Simulation summary

Formula & Symmetry & Method & Result \\
\hline
CoP & P63/mmc & AM05 & unit cell volume (Z = 2) 46.27 Å³ \\
alpha-BeBr$_2$ & - & PBE+D3(BJ) & volume of the unit cell 315.5 Å³; number of formula units Z 4; volume per atom 26.29 Å³ \\
monoclinic Ca$_2$Ni & C2/m & r²SCAN+rVV10 & volume of the unit cell (Z = 4) 328.7 Å³; volume per atom 27.39 Å³ \\
rhombohedral RbFe(CO$_3$)$_2$ & R$\bar{3}$ & r²SCAN+U & unit cell volume (hexagonal axes, 30 atoms) 392.1 Å³; volume per atom 13.07 Å³ \\
rhombohedral Cd$_2$Zn$_3$Ga$_3$ & R32 & DFT-HSE06 & volume of the unit cell (hexagonal axes, 24 atoms) 445.5 Å³ \\
trigonal Ti$_2$ZrS$_5$Se & P3m1 & DFT (LDA) & cell volume V 170.6 Å³; number of atoms in the cell 9; volume per atom 18.96 Å³ \\
tetragonal Zr$_4$IrGa & I422 & DFT-r2SCAN & unit-cell volume 240.6 Å³; number of atoms in the cell 12; volume per atom 20.05 Å³ \\
orthorhombic CaCdSe$_2$ & Pnma & DFT-r2SCAN & unit cell volume 394.9 Å³; number of atoms in the cell 16 \\
tetragonal CuInSiTe$_4$ & I$\bar{4}$ & r²SCAN+rVV10 & unit-cell volume 419.6 Å³; number of atoms in the cell 14; volume per atom 29.97 Å³ \\
rhombohedral CuAlSSe & R3m & DFT (LDA) & volume of the conventional unit cell (hexagonal axes, Z = 3) 230.6 Å³ \\
cubic Tl$_3$FeO$_6$ & Ia$\bar{3}$ & DFT-r2SCAN & unit-cell volume 1093 Å³; number of atoms in the cell 80; volume per atom 13.66 Å³ \\
tetragonal AlBP$_2$ & P$\bar{4}$m2 & r²SCAN+rVV10 & conventional cell volume 63.06 Å³; number of atoms in the cell 4 \\
HfZr4Se10 & R-3m & MACE-MPA-0 (machine-learned potential) & unit cell volume (hexagonal axes) 994.7 Å³; number of formula units Z 3; volume per atom 22.10 Å³ \\
tetragonal CaFeRhAs$_2$ & I$\bar{4}$m2 & DFT-r2SCAN & cell volume (Z = 2) 180.4 Å³; volume per atom 18.04 Å³ \\
rhombohedral La$_2$YO$_4$F & R$\bar{3}$m & DFT-HSE06 & conventional cell volume (hexagonal axes, 24 atoms) 378.2 Å³; volume per atom 15.76 Å³ \\
SrMgF4 & Cmc21 & r²SCAN+rVV10 & unit cell volume (Z = 4) 313.7 Å³ \\
orthorhombic Pb$_2$HfSnO$_6$ & Amm2 & DFT-PBE & unit cell volume (Z = 2) 289.4 Å³ \\
tetragonal CaPtSn$_2$Si & I4mm & DFT-r2SCAN & unit cell volume 226.0 Å³; number of atoms in the cell 10 \\
cubic TlFe$_2$O$_4$ & Fd$\bar{3}$m & r²SCAN+U & cell volume (56 atoms) 708.4 Å³ \\
LiZnN & F-43m & DFT-r2SCAN & cell volume 115.6 Å³; number of atoms in the cell 12 \\
hexagonal Ru$_2$Pt & P$\bar{6}$2m & PET-OMat-S (machine-learned potential) & unit cell volume (6 atoms) 86.21 Å³ \\
monoclinic As$_2$TeSe$_2$ & P2$_1$/c & r²SCAN+rVV10 & unit-cell volume (Z = 4) 552.8 Å³; volume per atom 27.64 Å³ \\
tetragonal Hg$_4$BeSe$_5$ & I$\bar{4}$ & r²SCAN+rVV10 & cell volume V 519.2 Å³; number of formula units Z 2 \\
ThSi & Cmcm & DFT-r2SCAN & conventional cell volume (Z = 4) 195.5 Å³ \\